Compound & Symmetry & Case & Theory & Computed smallest direct gap [eV] \\
\hline
Cu3TaS2Te2 & Cmm2 & -1.5% uniaxial strain along [010] & HSE06 & 2.384 \\
tetragonal ordered Sr$_{0.5}$Ca$_{0.5}$ZnCl$_4$ & I$\bar{4}$ & strained +5.4% in shear between [001] and [110] & r2SCAN & 5.137 \\